Formula, Space group, System, Method, Remark, Result
ordered Ge0.75Si0.25, No. 160, "point defect In_Ge (site 1 of 6), substitution level 1/24", r²SCAN+rVV10, -, calculated gap between filled and empty levels 0.000 eV
barium bismuthate, No. 146, "point defect Se_Bi (site 2 of 2), substitution level 1/8", hybrid DFT (HSE06), doubtful: two programs disagree under PBEsol, calculated gap between filled and empty levels 1.088 eV; net spin moment of the cell 1 μB
Sr2LaInTe4, P2/m, "neutral Sr vacancy (site 1 of 2), 32-atom cell", DFT (PBEsol), -, calculated gap between filled and empty levels 0.000 eV
ZnInNO, Pmc21, -, BEEF-vdW, -, calculated gap between filled and empty levels 0.000 eV